Calculated properties

* TiAuB in Cmcm: r2SCAN interband ε2 (3 eV) 15, interband ε2 (5 eV) 12